| compound | space group | functional | ρ(300 K) for 8 nm × 8 nm wire from r2SCAN [μΩ cm] |
|---|---|---|---|
| Pd5LiSe | P4/mmm | r2SCAN | 23.5 |
| IrMg6Ge2H6 | I4/mmm | r2SCAN | 58.7 |
| YAlSi | P-6m2 | r2SCAN | 92.7 |
| Ru2YAs2 | I4/mmm | r2SCAN | 27.2 |
| Cu2HfSi2 | I4/mmm | r2SCAN | 54.6 |
| SrMg2Pt2 | I4/mmm | r2SCAN | 10.7 |
| SnZrPo | P4/nmm | r2SCAN | 96.1 |
| perovskite NiLiH3 | - | r2SCAN | 8.2 |
| CuZrSi2 | P4/nmm | r2SCAN | 36.6 |
| Zr2AsN | P6_3/mmc | r2SCAN | 50.7 |
| SnRh2Mg | Fm-3m | r2SCAN | 39.6 |
| Be3CuMgLi | R3m | r2SCAN | 20.2 |
| SnTc2W | Fm-3m | r2SCAN | 52.5 |
| Y2AsTe | P6_3/mmc | r2SCAN | 32.7 |
| PdRhLu2 | Fm-3m | r2SCAN | 14.1 |
| L10 ZnPt | - | r2SCAN | 12.5 |
| TiSiAs | P4/nmm | r2SCAN | 31.8 |
| Al3Ni2La | Cmcm | r2SCAN | 32.8 |
| AuPdAc | P6_3/mmc | r2SCAN | 38.6 |
| Cu3Ca2NaSb3 | P-6m2 | r2SCAN | 25.4 |
| tetragonal TiH2 | - | r2SCAN | 38.5 |
| Ru3CeC | Pm-3m | r2SCAN | 40.1 |
| LiB | P6_3/mmc | r2SCAN | 8.8 |
| PbPtLa | P-62m | r2SCAN | 56.6 |